Simulation summary

| crystal | symmetry | method | formation energy per atom [eV/atom] |
|---|---|---|---|
| TaYF₈ | Pm3̄m, no. 221 | r2SCAN+rVV10 | -3.78 |